Simulation summary

TM gives CaRhF6 [R-3m] (remark: another spin order may be lower) a total magnetic moment per formula unit of 1.00 μB.
r2SCAN meta-GGA predicts that CoPd4In3 [P2/m] has a net magnetic moment of 0.00 μB per formula unit.
r2SCAN meta-GGA gives Sc4Hf [Cmmm] a magnetic moment of 0.28 μB/formula unit.
r2SCAN+rVV10 predicts that Al2TiS4 [P-4m2] has a total magnetization per formula unit of 0.00 μB.
r2SCAN meta-GGA gives CuMn2F6 [P2_1/c] a magnetic moment per formula unit of 0.00 μB.
DFT (PBE) predicts that Ba3Ho4O9 [R32] (remark: 4f moments left out) has a net moment per formula unit of 0.00 μB.
r2SCAN meta-GGA predicts that V3Te4 [C2/m] (remark: other calculations of this phase find no net moment) has a total spin moment of 6.74 μB/formula unit.
r2SCAN meta-GGA gives CaNi3Zn2 [P-62m] a M_tot of 0.00 μB per formula unit.